Within DFT (r2SCAN), Sc2NS in #227 is found to have a plasma frequency for light polarized along a of 3.66 eV, an intraband plasma frequency for b-axis polarisation of 3.66 eV and an intraband plasma frequency for c-axis polarisation of 3.66 eV.